Calculated properties

When Hg4SeS3 in P-43m is calculated with r2SCAN, the unit-cell volume is 214.9 Å³ and the number of formula units Z is 1.
We ran r2SCAN on ScAgSn intermetallic in F-43m and found that its unit cell volume (Z = 4) is 272.8 Å³.